Computed values

monoclinic hafnium oxide (space group P2₁/c, No. 14), Mg dopant on a Hf site neighboring a Si dopant on a Hf site (Mg_Hf–Si_Hf) by DFT (r2SCAN) (remark: some electrons of Mg_Hf–Si_Hf(-3) may be the host's own) -> association energy for Mg_Hf[2−] + Si_Hf[1−] -> (Mg_Hf-Si_Hf)[3−] (positive if bound) 0.27 eV